DFT results

MgSnO2 (Pmm2)
functional: HISS
theoretical lowest direct bandgap: 2.946 eV

MoAlSc$_2$O$_6$ (R3), at a temperature of 600 K
functional: r2SCAN+U
50% thermal conductivity accumulation frequency at 100 nm grain size: 108 cm⁻¹
90% thermal conductivity accumulation frequency at 100 nm grain size: 249 cm⁻¹

Co$_3$Lu$_2$Si$_5$ (C2/c)
functional: r2SCAN meta-GGA
average QTAIM atomic volume of Lu: 13.3 Å^3
average QTAIM atomic volume of Co: 13.9 Å^3
average QTAIM atomic volume of Si: 14.5 Å^3

BiNaSiS$_4$ (P4/nnc)
functional: r2SCAN, of the electrons alone, at long wavelengths
optical anisotropy Δn: 0.817
optical refractive index: 2.304

Fe$_5$SiB$_2$ (I4/mcm)
functional: r2SCAN meta-GGA
ρ: 6.91 g cm⁻³
ΔE vs. competing phases: -3 meV per atom
cohesion energy: 5.31 eV per atom
density of states at the Fermi level: 0.52 per eV per atom

MoNi3 (Pmmn)
functional: r2SCAN meta-GGA
softest optical mode frequency at q = 0 (negative if unstable): 141.9 cm⁻¹

Nb$_4$Na$_2$O$_{11}$ (Cc)
functional: r2SCAN + spin-orbit coupling
valence-band spin-splitting energy: 0.00 meV
spin-splitting parameter α of the valence band: 0.08 eV Å
conduction-band spin splitting: 0.00 meV
conduction-band spin-splitting constant α: 0.07 eV Å

amorphous As$_{45}$In$_{15}$Se$_{40}$
functional: r2SCAN with HSE06's shift
remark: a learned potential made the glass; this method failed a lab check: Tauc gap, between like materials
theoretical Tauc optical gap: 1.126 eV

CoAs$_2$O$_6$ (P$\bar{3}$1m)
functional: r2SCAN+U
average on-site IFC (Co): 131 N/m
average on-site IFC (As): 607 N/m
average on-site IFC (O): 291 N/m

SrLa3Ni2O8 (Amm2)
functional: r2SCAN+U
volume per atom: 13.2 Å3/atom

La$_4$P$_3$Se (Cmmm)
functional: r2SCAN+rVV10
Drude plasma energy ħΩ_p: 3.40 eV
Fermi velocity v$_F$ (rms): 6.97 ×10⁵ m/s
product of resistivity and mean free path: 29.9 ×10⁻¹⁶ Ω m²
plasma frequency along the direction where it is lowest: 3.34 eV
maximum plasma energy ħω_p: 3.46 eV
resistivity scaling figure of merit ρλ for the best axis: 29.0 ×10⁻¹⁶ Ω m²

Ni$_2$Ca$_3$Ge$_4$ (C2/m)
functional: r2SCAN meta-GGA
reflectance dip wavelength: 470 nm
minimum reflectance of the dip: 39 %

La$_2$BaO$_4$ (Fd$\bar{3}$m)
functional: r2SCAN meta-GGA
density-of-states mass of conduction electrons: 0.53 mₑ
effective density of states for electrons at room temperature: 9.8e+18 cm^-3
energy offset of the second conduction band from the first: 0.22 eV
m$_h$*: 1.8 mₑ
hole DOS effective mass: 4.0 mₑ
effective density of states in the valence band at room temperature: 2e+20 cm^-3

InSrP (P3m1)
functional: r2SCAN meta-GGA
softest optical mode frequency at q = 0 (negative if unstable): 103.8 cm⁻¹
directionally averaged lattice thermal conductivity κ$_L$ at room temperature: 5.061 W/mK
lattice contribution to the thermal conductivity normal to the c axis at room temperature: 5.645 W/mK
κ$_{ph}$ ∥ c at room temperature: 3.893 W/mK
isotopically pure lattice thermal conductivity κ$_{pure}$ at room temperature, averaged over x, y and z: 5.079 W/mK

Ag2SnAsTe4 (P2/m)
functional: r2SCAN+rVV10
Re(ε) at 633 nm: -2.8
imaginary part of the dielectric function at 633 nm: 44

Mn$_2$Rb$_3$Br$_5$Cl$_2$ (I4/mmm)
functional: r2SCAN+U+rVV10
convex hull distance ΔE$_{hull}$: 36 meV per atom
ρ: 3.69 g cm⁻³

V$_2$Ca$_4$O$_9$ (P$\bar{3}$c1)
functional: r2SCAN meta-GGA
convex hull distance ΔE$_{hull}$: 125 meV per atom
cohesion energy: 5.86 eV per atom
ρ: 3.61 g cm⁻³

Sc4GeN3 (P63/mmc)
functional: r2SCAN+rVV10
theoretical bandgap: 0.00 eV

PbSn$_3$Ti$_{12}$ (Imm2)
functional: r2SCAN meta-GGA
N(E) within ~0.4 eV of E$_F$: 1.053 states/eV per atom
mixing energy relative to Ti$_3$Sn and Ti$_3$Pb in the Cmcm structure: 0.404 meV per atom

HgFeCd$_2$Te$_4$ (Pmm2), uniaxial strain ε = +0.75% along [010]
functional: PET-OMat-S (machine-learned potential)
volume per atom: 34.5 Å3/atom

PdMgLaSi$_2$ (I$\bar{4}$m2)
functional: r2SCAN meta-GGA
free-carrier plasma energy without interband screening: 3.92 eV
smallest principal Drude plasma energy ħω_p: 3.57 eV
ħω of the lowest plasmon: 14.82 eV
interband threshold energy E$_{ib}$: 0.34 eV
α$_s$ (opaque sample): 50 %
T$_{lum}$ (film thickness 10 nm): 29 %

paramontroseite VO$_2$ (Pnma)
functional: r2SCAN+U
J$_s$: 0.36 T
spin polarisation at the Fermi level: 100 %

FeCsF$_4$ (P4/nmm)
functional: HSE06 hybrid DFT
theoretical smallest direct band-gap energy E$_g$,dir: 4.88 eV

Ag2FeTeO6 (P21/c)
functional: r2SCAN+U
Fermi-level DOS including spin-orbit effects: 0.15 per eV per atom

MoP$_2$ (C2/m)
functional: optB88-vdW
N(E) within ~0.2 eV of E$_F$: 0.247 states/eV per atom

3C-SiC(100) covered by YCu$_5$
functional: r2SCAN with HSE06 band edges
remark: this method failed its lab check
φ$_{Bn}$: 0.45 eV
φ$_{Bp}$: 1.78 eV

InScCl$_4$ (Pbcn)
functional: r2SCAN+rVV10
number of electrons in occupied 3d states per Sc atom: 1.5
number of electrons in occupied 5s states per In atom: 1.9
occupied In 5s band centre relative to the VBM: -1.83 eV
number of electrons in occupied 5p states per In atom: 0.7
number of electrons in occupied 3p states per Cl atom: 5.4
occupied Cl 3p band centre relative to the VBM: -2.99 eV

Nb-Ga-Sn compound Nb6GaSn (Amm2)
functional: r2SCAN meta-GGA
Re(ε) at 633 nm: -0.04
imaginary part of the dielectric function at 633 nm: 26

Ru$_2$Sr$_2$As$_2$N (C2/m)
functional: r2SCAN meta-GGA
elastic stiffness constant C$_{44}$: 52.8 GPa
elastic stiffness constant C$_{55}$: 41.1 GPa
elastic stiffness constant C$_{66}$: 43.7 GPa
elastic stiffness constant C$_{15}$: -0.8 GPa
elastic stiffness constant C$_{25}$: 18.2 GPa
elastic stiffness constant C$_{35}$: -9.9 GPa

Ga$_3$Pt$_4$TaY$_2$ (P$\bar{4}$m2)
functional: r2SCAN meta-GGA
J$_s$: 0.039 T
spin polarisation at the Fermi level: 4 %

MoGdO$_4$F (P2$_1$/c)
functional: r2SCAN meta-GGA
paramagnetic Curie–Weiss temperature: -0.62 K

Si5GeSn4 (R3m), at 2 GPa
functional: HSE06 hybrid DFT
remark: doubtful
theoretical bandgap: 0.31 eV